{"compound": "SrPd2Bi", "space_group": "Pna2_1", "method": "DFT (PBEsol)", "unit cell volume (Z = 4) [Å³]": 366.4, "volume per atom [Å³]": 22.90}